* Sn4SbSeS2 (P2/m), 121Sb Mössbauer spectrum: r2SCAN+rVV10 isomer shift against InSb (Sb) -0.11 mm/s, quadrupole coupling (Sb) -1.54 mm/s, field gradient Vzz (Sb) 3.52 ×10²¹ V/m², field gradient's asymmetry (Sb) 0.09